Simulation summary

Crystal	Symmetry	Functional	Result
tetragonal HfZrPd4Zn2	P4/mmm, No. 123	DFT-r2SCAN	elastic constant (C11) 207 GPa; elastic constant (C12) 122 GPa; elastic constant (C13) 152 GPa; elastic constant (C33) 174 GPa; elastic constant (C44) 48.0 GPa; elastic constant (C66) 16.0 GPa
CrTiTe4	P2/m	r2SCAN+rVV10	elastic constant (C44) 7.8 GPa; elastic constant (C55) 7.1 GPa; elastic constant (C66) 17.9 GPa; elastic constant (C15) 0.0 GPa; elastic constant (C25) 0.2 GPa; elastic constant (C35) 0.2 GPa
orthorhombic NbCoB2	Pnma, No. 62	DFT-r2SCAN	elastic constant (C44) 230 GPa; elastic constant (C55) 137 GPa; elastic constant (C66) 216 GPa
orthorhombic Ti4Mo3Pd	Pmmm, No. 47	DFT-r2SCAN	elastic constant (C44) 75.1 GPa; elastic constant (C55) 38.4 GPa; elastic constant (C66) 36.7 GPa
cubic Ba2YHfO6	Fm-3m, No. 225	DFT-r2SCAN	elastic constant (C11) 262 GPa; elastic constant (C12) 60.9 GPa; elastic constant (C44) 52.9 GPa
AgZnGa2	C2/c	DFT-r2SCAN	elastic constant (C46) 14.0 GPa
orthorhombic TaW	Cmme, No. 67	DFT-r2SCAN	elastic constant (C11) 395 GPa; elastic constant (C12) 177 GPa; elastic constant (C13) 198 GPa; elastic constant (C22) 374 GPa; elastic constant (C23) 182 GPa; elastic constant (C33) 401 GPa
orthorhombic Ba4MgAg3	Pmm2, No. 25	DFT-r2SCAN	elastic constant (C11) 28.8 GPa; elastic constant (C12) 16.5 GPa; elastic constant (C13) 15.1 GPa; elastic constant (C22) 33.4 GPa; elastic constant (C23) 16.5 GPa; elastic constant (C33) 23.3 GPa